First-principles data

With r2SCAN+rVV10, we obtain for tetragonal NaMn$_{2}$InS$_{4}$ (#121) a magnetic moment per formula unit of 0.00 μB.
Calculations on monoclinic FeCoPt (#12) with rSCAN (remark: another spin order may be lower) yield a magnetic moment per formula unit of 5.09 μB.
With r²SCAN, we obtain for tetragonal titanium orthosilicate (TiSiO$_{4}$) (#141) a magnetic moment per formula unit of 0.00 μB.
Calculations on orthorhombic Ba$_{2}$CdS$_{3}$ (#62) with r2SCAN+rVV10 yield a magnetic moment per formula unit of 0.00 μB.
Calculations on VFeCo2 (P4/mmm) with r²SCAN yield a magnetic moment per formula unit of 2.85 μB.
Calculations on rhombohedral BaIn$_{2}$Mo$_{2}$O$_{8}$ (#166) with r²SCAN yield a magnetic moment per formula unit of 0.00 μB.
Calculations on rhombohedral NiMoF$_{6}$ (#148) with r2SCAN+U yield a magnetic moment per formula unit of 0.00 μB.
Calculations on orthorhombic Na$_{2}$ZnGeO$_{4}$ (#31) with r²SCAN yield a magnetic moment per formula unit of 0.00 μB.
Calculations on triclinic LiFeMo$_{2}$O$_{8}$ (#2) with PBE+U yield a magnetic moment per formula unit of 0.00 μB.
With r²SCAN, we obtain for Hf3Ni2Os3B2 (Pbam) a magnetic moment per formula unit of 0.00 μB.
With r²SCAN, we obtain for orthorhombic PtNi (#59) a magnetic moment per formula unit of 1.23 μB.
Calculations on monoclinic NaC$_{4}$O$_{3}$N$_{2}$H$_{4}$Br (#15) with r²SCAN yield a magnetic moment per formula unit of 0.00 μB.
Calculations on orthorhombic Cs$_{7}$Rb$_{2}$OTe (#63) with r²SCAN (remark: the magnetic order is undecided) yield a magnetic moment per formula unit of 0.97 μB.
Calculations on orthorhombic Ni$_{2}$Pt$_{5}$Zn (#55) with r²SCAN yield a magnetic moment per formula unit of 2.74 μB.
With r²SCAN, we obtain for 9R-BaRuO3 (R-3m) a magnetic moment per formula unit of 0.67 μB.
Calculations on monoclinic Ag$_{3}$MnF$_{7}$ (#8) with HSE (remark: other calculations of this phase find no net moment) yield a magnetic moment per formula unit of 3.00 μB.